r²SCAN predicts that the (100) face of SrB₆ [Pm3̄m] has an E_surf of 2.74 J/m².